{"compound": "Sn8W8O33", "space_group": "P1", "method": "r²SCAN+U", "remark": "the crystal is unstable", "ΔE for O2 release [eV per molecule]": 3.88}